| Formula | Symmetry | System | Functional | Remark | Result |
|---|---|---|---|---|---|
| PuKCsBr6 | No. 9 | - | r2SCAN+U | - | V/N 37.6 Å3/atom |
| Sr3CrTi2O9 | P-3m1 | (10-10) surface, ending in half a plane of O over SrTiO, from the bulk band edges | DFT (r2SCAN) | - | conduction band minimum below the vacuum level 5.61 eV |
| ordered MnGa0.5Al0.5 | No. 123 | - | DFT (r2SCAN) | - | mean Mn Bader volume 13.9 Å^3; mean Ga Bader volume 17.0 Å^3; mean Al Bader volume 11.0 Å^3 |
| Bi6SnCa2 | No. 12 | - | r2SCAN+rVV10 | - | tin 5s occupation number per atom 1.8; EF-referenced center of mass of the occupied Sn 5s partial DOS -6.80 eV; tin 5p occupation number per atom 2.7; EF-referenced center of mass of the occupied Sn 5p partial DOS -2.55 eV; bismuth 6s occupation number per atom 1.9; EF-referenced center of mass of the occupied Bi 6s partial DOS -10.75 eV |
| La2YIn3S6 | C2/m | - | optB88-vdW | - | calculated minimum vertical band gap 1.603 eV |
| Sr2OBrCl | No. 12 | - | r2SCAN+rVV10 | - | electron effective mass me* along the b direction 0.39 m_0; electron eff. mass (15° off the (100) normal) 1.1 m_0; electron effective mass in a direction tilted 15 degrees from the c axis 1.1 m_0 |
| NbAu3Te4 | No. 215 | biaxially strained by -1% in the (110) plane | DFT (PBEsol) | doubtful | average ε∞ 11.55; directionally averaged long-wavelength refractive index 3.398 |
| AgPdBaSb2 | No. 129 | - | r2SCAN+rVV10 | - | antimony 5s occupation number per atom 1.7; EF-referenced center of mass of the occupied Sb 5s partial DOS -9.51 eV; antimony 5p occupation number per atom 3.9; EF-referenced center of mass of the occupied Sb 5p partial DOS -2.99 eV |
| Zn4La3Ge2 | No. 12 | - | DFT (r2SCAN) | - | G-modulus 40.4 GPa; Young's modulus of elasticity 101 GPa; Poisson's ratio (μ) 0.25; ρ 6.54 g/cm³; bulk modulus 67.0 GPa; Ranganathan–Ostoja-Starzewski anisotropy index 0.90 |
| Pt4Mg4Sr3 | No. 71 | - | DFT (r2SCAN) | - | reflectance (λ = 450 nm) 45 %; reflectance (λ = 550 nm) 52 %; reflectance (λ = 633 nm) 58 %; reflectance (λ = 650 nm) 59 % |
| TiMgSc2B4N2 | No. 160 | - | DFT (r2SCAN) | - | ρph(300 K) along the best-conducting direction (r2SCAN, SOC-corrected where applicable) 22.20 uOhm cm |
| ThAs | No. 221 | - | DFT (r2SCAN) | - | EF-referenced center of mass of the occupied As 4p partial DOS -2.75 eV |
| CuPt3La4 | No. 6 | - | DFT (r2SCAN) | - | interband ε2 at 3 eV 12; interband ε2 at 5 eV 8.2 |
| GaCoGe | No. 166 | - | the learned potential PET-OMATPES, at its own relaxed structure and not DFT's | - | V0 (MLIP-relaxed structure) 14.54 Å3/atom; MLFF-predicted E_form after MLFF relaxation -0.105 eV/atom; MLIP energy above competing phases (MLIP-relaxed structures) 50 meV atom⁻¹ |
| Sr2CoO3Cl | P21/m | - | r2SCAN+U | - | 46 component of the elastic stiffness tensor in Voigt notation -2.9 GPa |
| Pt2La3Si2N3 | No. 139 | - | DFT (r2SCAN) | - | G-modulus 68.3 GPa; Young's modulus of elasticity 178 GPa; Poisson's ratio (μ) 0.30; ρ 8.74 g/cm³; bulk modulus 147 GPa; Ranganathan–Ostoja-Starzewski anisotropy index 0.30 |
| InCd2KSe4 | No. 121 | - | r2SCAN+D3(BJ)-ATM | doubtful: it relaxed to a cell whose proportions differ from the given one's by over 8% | lowest ω_opt(Γ) (< 0 if imaginary) 41.50 cm⁻¹; average ε∞ 6.258; directionally averaged long-wavelength refractive index 2.502 |
| Th(NO3)2(OH)2·2H2O | C2/c | - | hybrid DFT (HSE06) | - | calculated direct band gap 5.57 eV; calculated band gap including spin-orbit coupling 5.52 eV; calculated min. direct gap (incl. SOC) 5.56 eV |
| amorphous Ge38Sb30S26Te6 | - | - | r2SCAN with HSE06's shift | a learned potential made the glass | n(1550 nm) 4.595 |
| PdHgRb2Br6 | No. 139 | - | r2SCAN+rVV10 | - | electron effective mass mn* (density of states) 1.5 m_0; NC (300 K) 4.7e+19 cm⁻³; CB1–CB2 separation 1.79 eV; mh 0.49 m_0; density of states effective mass of holes 1.5 m_0; effective DOS Nv (T = 300 K) 4.7e+19 cm⁻³ |
| Sc3CaSe4 | No. 123 | - | DFT (r2SCAN) | - | V/N 21.6 Å3/atom |
| Co3YLa | No. 63 | - | DFT (r2SCAN) | - | electric field gradient (EFG) Vzz at lanthanum nuclei -9.28 ×10²¹ V/m²; EFG asymmetry parameter η at the La site 0.17; magnitude of the La quadrupole coupling constant 46.2 MHz; maximum lanthanum nuclear quadrupole resonance (NQR) frequency 9.88 MHz; electric field gradient (EFG) Vzz at yttrium nuclei -2.95 ×10²¹ V/m²; EFG asymmetry parameter η at the Y site 0.14 |
| InBa | No. 51 | - | DFT (r2SCAN) | - | ⟨ε2^inter⟩ (800–2500 nm) 21 |
| NpIn2KI6 | No. 146 | - | r2SCAN+U | - | convex hull distance ΔE_hull 34 meV atom⁻¹; ρ 4.36 g/cm³ |